First-principles data

[r2SCAN+rVV10] InMn2CuSe4 [I-42m, #121]: heat capacity at constant volume (50 K) = 74.4 J/(mol K), heat capacity at constant volume (100 K) = 136.8 J/(mol K), heat capacity at constant volume (200 K) = 179.2 J/(mol K), heat capacity at constant volume (298 K) = 189.6 J/(mol K), heat capacity at constant volume (600 K) = 196.8 J/(mol K), heat capacity at constant volume (1000 K) = 198.4 J/(mol K)
[r2SCAN] stoichiometric FeZn13: (V_compound − V_elements)/V_elements = -1.12 %, ΔH_f = -12.77 kJ/mol, formation energy relative to competing phases = -12.7 kJ/mol, Young's modulus = 89.7 GPa, bulk modulus = 87 GPa, elastic shear modulus = 34 GPa
[r2SCAN+rVV10] RuAuSb6 [C2/m]: E_hull = 19 meV per atom, cohesive energy of the solid = 3.52 eV atom⁻¹, D(E_F) = 0.44 per eV per atom, Sommerfeld parameter γ from the bare DOS at E_F = 8.32 mJ/(mol K²), crystallographic density D_x = 8.08 g/cm3, formation energy E_f calculated with spin–orbit coupling (SOC) = -0.116 eV atom⁻¹
[r2SCAN] BeCd2O3 [Cmc2_1, #36]: heat capacity at constant volume (50 K) = 27.0 J/(mol K), heat capacity at constant volume (100 K) = 51.0 J/(mol K), heat capacity at constant volume (200 K) = 89.4 J/(mol K), heat capacity at constant volume (298 K) = 112.8 J/(mol K), heat capacity at constant volume (600 K) = 138.0 J/(mol K), heat capacity at constant volume (1000 K) = 145.2 J/(mol K)
[r2SCAN] Ga2ZnLa3 [P-3m1, #164]: E_hull = 41 meV per atom, cohesive energy of the solid = 3.69 eV atom⁻¹, D(E_F) = 0.84 per eV per atom, Sommerfeld parameter γ from the bare DOS at E_F = 11.88 mJ/(mol K²), crystallographic density D_x = 6.41 g/cm3
[PBEsol+DMFT] NiAs-type TiSe [P63/mmc], -1% biaxial strain in the (11-20) plane: Sommerfeld coefficient γ = 4.766 mJ/(mol K²)
[PET-MAD, harmonic, on a structure that the potential relaxed and DFT didn't] GaSrO [R-3m, #166]: MLIP ratio of the top to the bottom of the first phonon gap (1 if gapless) = 1.2, zero-point vibrational energy (ZPVE) from a machine-learning interatomic potential = 37.8 meV per atom, vibrational contribution to the entropy at T = 298 K (ML potential) = 90.0 J/(mol K)
[r2SCAN] Ba2AuZn6Al [C2/m]: E_hull = 103 meV per atom, cohesive energy of the solid = 2.27 eV atom⁻¹, D(E_F) = 0.41 per eV per atom, Sommerfeld parameter γ from the bare DOS at E_F = 9.7 mJ/(mol K²), crystallographic density D_x = 6.44 g/cm3, formation energy E_f calculated with spin–orbit coupling (SOC) = -0.288 eV atom⁻¹
[PBEsol+DMFT] Mo2VTiSe4Te4 [P3m1, #156], 2 + 2 superlattice: Sommerfeld coefficient γ = 21.49 mJ/(mol K²)
[PBEsol+DMFT] VSSe [Cm, #8], on the lattice of MoSSe: Sommerfeld coefficient γ = 12.090 mJ/(mol K²)
[r2SCAN+rVV10] AlAuTe2 [Ibam, #72]: heat capacity at constant volume (50 K) = 47.2 J/(mol K), heat capacity at constant volume (100 K) = 70.4 J/(mol K), heat capacity at constant volume (200 K) = 88.8 J/(mol K), heat capacity at constant volume (298 K) = 94.4 J/(mol K), heat capacity at constant volume (600 K) = 98.4 J/(mol K), heat capacity at constant volume (1000 K) = 99.2 J/(mol K)
[r2SCAN] Pd4Ti5P4 [I4/m, #87]: E_hull = 16 meV per atom, cohesive energy of the solid = 5.13 eV atom⁻¹, D(E_F) = 0.58 per eV per atom, Sommerfeld parameter γ from the bare DOS at E_F = 17.8 mJ/(mol K²), crystallographic density D_x = 6.96 g/cm3